DFT results

Crystal	Symmetry	Theory	Result
CdSnZn2Te4	C2/m	HISS	unit cell volume 421.2 Å³; number of atoms in the cell 16
aurous iodide	Cmme	r2SCAN+rVV10	unit cell volume 257.2 Å³; number of atoms in the cell 8
AgIn2S3Br	Imm2	r2SCAN	unit cell volume (28 atoms) 675.1 Å³
CsRbIn2F6	Pc	r2SCAN+rVV10	unit cell volume 405.8 Å³; number of atoms in the cell 20
InV2O6	P-1	r2SCAN+U	unit cell volume 206.1 Å³; number of atoms in the cell 18
Ga6InP7	R3	r2SCAN	unit cell volume (hexagonal axes, Z = 3) 880.3 Å³
SnAlNb4	I422	MS1	unit cell volume (12 atoms) 220.6 Å³
trinickel bis(orthophosphate)	R-3m	r2SCAN+U	unit cell volume (hexagonal axes) 375.2 Å³; number of atoms in the cell 39; volume per atom 9.620 Å³
Ge5Se6	C2/m	MACE-MPA-0 (machine-learned potential)	unit cell volume (Z = 2) 526.9 Å³; volume per atom 23.95 Å³
Sn8CuAu	C222	PET-MAD-S 1.6 (machine-learned potential)	unit cell volume (20 atoms) 496.1 Å³
BaPdO3	P63mc	r2SCAN+D3(BJ)	unit cell volume (Z = 2) 148.4 Å³
calciotantite (Ta4CaO11)	-	RPBE	unit cell volume 430.1 Å³; number of atoms in the cell 32
Al2BN3	Amm2	rev-vdW-DF2	unit cell volume (Z = 4) 263.7 Å³; volume per atom 10.99 Å³
cubic lanthanum titanium trioxide	-	PET-MAD-S 1.6 (machine-learned potential)	unit cell volume 60.69 Å³; number of atoms in the cell 5
CdTm2O2Cl4	P-3m1	r2SCAN+D4	unit cell volume 184.9 Å³; number of atoms in the cell 9
SrLaIr4	F-43m	r2SCAN	unit cell volume 456.8 Å³; number of atoms in the cell 24
BaCdSn2Te4	P2/m	PET-OMAD-S (machine-learned potential)	unit cell volume (Z = 1) 264.6 Å³
tetrafluorogermane	I-43m	r2SCAN	unit cell volume (Z = 2) 156.5 Å³
Ga15AgY16O48	P-1	r2SCANh	unit cell volume (Z = 1) 879.2 Å³
Ga2Pt7Sr3	R-3m	r2SCAN	unit cell volume (hexagonal axes) 693.0 Å³; number of formula units Z 3; volume per atom 19.25 Å³
SrMn2O4	P21/c	r2SCAN+U+rVV10	unit cell volume (14 atoms) 180.7 Å³; volume per atom 12.91 Å³
strontium orthogermanate	P21/m	r2SCAN+rVV10	unit cell volume (Z = 2) 215.9 Å³
WRb2NF5	I4mm	r2SCAN	unit cell volume (18 atoms) 345.8 Å³
Sr2TaSnO6	P4/mmm	PBEsol	unit cell volume (10 atoms) 137.1 Å³; volume per atom 13.71 Å³